Simulation summary

Within HSE06 with spin–orbit coupling, the GaN–In0.1875Al0.0625Ga0.75N heterointerface on ZnO(0001) (remark: this method failed a lab check: barrier for holes) is found to have a valence band offset Ev(GaN) − Ev(In0.1875Al0.0625Ga0.75N) of -0.068 eV.
the β-Al1.5In0.25Ga0.25O3–β-Al0.5Ga1.5O3 heterointerface on β-Al0.5Ga1.5O3(010) was studied in a dielectric-dependent hybrid with spin–orbit coupling (remark: this method failed a lab check: barrier for holes), where its valence band offset Ev(β-Al1.5In0.25Ga0.25O3) − Ev(β-Al0.5Ga1.5O3) equals -0.234 eV.
Within a dielectric-dependent hybrid with spin–orbit coupling, LaScO3/Y0.5Bi0.5ScO3 on GdScO3(001) is found to have a valence band offset Ev(LaScO3) − Ev(Y0.5Bi0.5ScO3) of -0.858 eV, a theoretical band gap of LaScO3 of 6.21 eV and a theoretical band gap of Y0.5Bi0.5ScO3 of 4.19 eV.
the β-In0.25Ga1.75O3–β-Ga2O3 heterointerface on β-In0.25Ga1.75O3(010) was studied in a dielectric-dependent hybrid with spin–orbit coupling (remark: this method failed a lab check: barrier for holes), where its valence band offset Ev(β-In0.25Ga1.75O3) − Ev(β-Ga2O3) equals -0.071 eV.
Within a dielectric-dependent hybrid with spin–orbit coupling, the KNbO3–Ba0.5Ca0.5TiO3 heterointerface on KNbO3(001) is found to have a valence band offset Ev(KNbO3) − Ev(Ba0.5Ca0.5TiO3) of -0.110 eV, a theoretical band gap of KNbO3 of 2.889 eV and a theoretical band gap of Ba0.5Ca0.5TiO3 of 3.294 eV.
Within a dielectric-dependent hybrid with spin–orbit coupling, the β-Al0.75Ga1.25O3–β-Al1.25Ga0.75O3 heterointerface on β-Al0.75Ga1.25O3(001) (remark: this method failed a lab check: barrier for holes) is found to have a valence band offset Ev(β-Al0.75Ga1.25O3) − Ev(β-Al1.25Ga0.75O3) of 0.152 eV.
Within a dielectric-dependent hybrid with spin–orbit coupling, the BaSn0.5Ge0.5O3–SrZr0.75Hf0.25O3 heterointerface on BaSn0.5Ge0.5O3(001) is found to have a valence band offset Ev(BaSn0.5Ge0.5O3) − Ev(SrZr0.75Hf0.25O3) of 0.313 eV, a theoretical band gap of BaSn0.5Ge0.5O3 of 2.042 eV and a theoretical band gap of SrZr0.75Hf0.25O3 of 5.986 eV.
Within HSE06 with spin–orbit coupling, the Zn0.1875Cd0.8125Se–In0.125Ga0.875Sb heterointerface on InAs(110) is found to have a valence band offset Ev(Zn0.1875Cd0.8125Se) − Ev(In0.125Ga0.875Sb) of -1.560 eV, a theoretical band gap of Zn0.1875Cd0.8125Se of 1.433 eV and a theoretical band gap of In0.125Ga0.875Sb of 0.487 eV.
Within a dielectric-dependent hybrid with spin–orbit coupling, the Sr0.5Pb0.5TiO3–NaNbO3 heterointerface on SrTiO3(001) is found to have a valence band offset Ev(Sr0.5Pb0.5TiO3) − Ev(NaNbO3) of 1.212 eV, a theoretical band gap of Sr0.5Pb0.5TiO3 of 2.535 eV and a theoretical band gap of NaNbO3 of 3.481 eV.
the ZnS0.25Se0.5625Te0.1875–Al0.3125Ga0.6875As heterointerface on Ge(110) was studied in HSE06 with spin–orbit coupling, where its valence band offset Ev(ZnS0.25Se0.5625Te0.1875) − Ev(Al0.3125Ga0.6875As) equals -0.592 eV, its theoretical band gap of ZnS0.25Se0.5625Te0.1875 equals 2.082 eV and its theoretical band gap of Al0.3125Ga0.6875As equals 1.719 eV.
the β-Al0.5In0.5GaO3–β-In0.25Ga1.75O3 heterointerface on β-Ga2O3(010) was studied in a dielectric-dependent hybrid with spin–orbit coupling (remark: this method failed a lab check: barrier for holes), where its valence band offset Ev(β-Al0.5In0.5GaO3) − Ev(β-In0.25Ga1.75O3) equals 0.257 eV.
KNbO3/La0.5Bi0.5ScO3 on CaHfO3(001) was studied in a dielectric-dependent hybrid with spin–orbit coupling, where its valence band offset Ev(KNbO3) − Ev(La0.5Bi0.5ScO3) equals -0.769 eV, its theoretical band gap of KNbO3 equals 2.90 eV and its theoretical band gap of La0.5Bi0.5ScO3 equals 3.81 eV.
ZnSe0.8125Te0.1875/Ge on Ge(110) was studied in HSE06 with spin–orbit coupling, where its valence band offset Ev(ZnSe0.8125Te0.1875) − Ev(Ge) equals -1.164 eV, its theoretical band gap of ZnSe0.8125Te0.1875 equals 2.020 eV and its theoretical band gap of Ge equals 0.716 eV.
CaSnO3/LaGaO3 on LSAT(001) was studied in a dielectric-dependent hybrid with spin–orbit coupling, where its valence band offset Ev(CaSnO3) − Ev(LaGaO3) equals -0.636 eV, its theoretical band gap of CaSnO3 equals 5.334 eV and its theoretical band gap of LaGaO3 equals 5.970 eV.
Within HSE06 with spin–orbit coupling, the In0.0625Al0.4375Ga0.5N–GaN heterointerface on GaN(10−10) (remark: this method failed a lab check: barrier for holes) is found to have a valence band offset Ev(In0.0625Al0.4375Ga0.5N) − Ev(GaN) of -0.238 eV.
Within HSE06 with spin–orbit coupling, the MgSe0.875Te0.125–InAs heterointerface on InAs(110) is found to have a valence band offset Ev(MgSe0.875Te0.125) − Ev(InAs) of -1.392 eV, a theoretical band gap of MgSe0.875Te0.125 of 2.948 eV and a theoretical band gap of InAs of 0.300 eV.